Calculated properties

r²SCAN and r²SCAN+rVV10 gives Y2Se3 (Fddd) an ion-clamped dielectric constant of 6.32, an ionic part of the relative permittivity of 8.42, a refractive index n of 2.51, an optical birefringence of 0.044, a normal-incidence reflectance below the band gap of 0.186 and an α$_{e}$ of 21.8 Å³ per formula unit. LDA predicts that Fe3Pt13 (Amm2) has an electronic DOS in a window of about ±0.4 eV centered on the Fermi energy of 1.107 states/eV per atom, a spin polarisation of the electronic states near the Fermi level of -14.19 % and a largest single-site spin moment (m$_{max}$) of 3.162 μ_B. HSE predicts that Rb3Y3NpTe8 (R-3m) has a calculated smallest direct gap of 1.57 eV. GGA-PBEsol predicts that CoNiAl2 (P4/mmm) (on the lattice of CoNiZn2) has a lowest optical-branch frequency at the BZ center (negative for an imaginary mode) of 174.6 cm^-1. GGA-PBEsol gives Pb$_{2}$TlKBr$_{6}$ (R3, No. 146) (remark: without LO-TO splitting) a maximum zone-center phonon frequency (no LO-TO splitting) of 147 cm^-1. r²SCAN predicts that CsNaTiO3 (Cmcm) (at 600 K) has a phonon frequency below which 50% of the heat is carried of 61 cm^-1 and a phonon frequency below which 90% of the heat is carried of 469 cm^-1. r²SCAN gives Zn$_{5}$Ir$_{2}$La (Immm, No. 71) a real part ε$_{1}$ of the complex permittivity for 633 nm light of -11 and an imaginary part of the dielectric function at 633 nm of 17. r²SCAN with HSE06 band edges gives interstitial H in CsLiSO4 (Pnma) (in the growth that favours it most) (remark: The perfect crystal gains by a distortion that a defect or a carrier set off in another calculation, so it is probably unstable at 0 K, and these numbers are for the undistorted form) an E$_{form}$ at the VBM (q = +1) of -1.98 eV, an E$_{form}$ at the VBM (q = 0) of 3.06 eV and an E$_{form}$ at the VBM (q = -1) of 7.06 eV. r²SCAN+rVV10 predicts that orthorhombic antiperovskite Sr$_{3}$SiO (010) with a delafossite PtCoO$_{2}$ (0001) overlayer (remark: this method failed a lab check: work of separation) has an ideal work of separation (W$_{sep}$) of 2.72 J m⁻². r²SCAN predicts that Cu$_{3}$PSe$_{2}$S$_{2}$ (Pmn2$_{1}$, No. 31) (at T = 300 K) has a lattice thermal conductivity along the a axis of 2.7 W/m·K, a κ$_{ph}$ ∥ b of 2.2 W/m·K and a lattice thermal conductivity κ$_{l}$ in the c direction of 3.0 W/m·K. the study of adsorption in HSE06+D4 (starting from r²SCAN+rVV10's structures) gives the (110) surface of chalcopyrite MgSiP2 (I-42d) an adsorption energy E$_{ads}$ of CO calculated using HSE06 with the D4 dispersion correction of -0.62 eV. PET-OMat-S (machine-learned potential) gives Ag$_{4}$Rh (I4/m, No. 87) (-2.4% [001] uniaxial strain) a lowest optical-branch frequency at the BZ center (negative for an imaginary mode) of 102.1 cm^-1.